At the PBE+D3(BJ) level, hexagonal GaBNP (P-6m2, No. 187) shows a theoretical band gap of 0.28 eV.